| compound | space group | case | method | remark | pair association energy (negative favors association) [eV] |
|---|---|---|---|---|---|
| Mg6Zn2Te7I | No. 8 | far configuration | GGA-PBEsol | doubtful | -0.619 |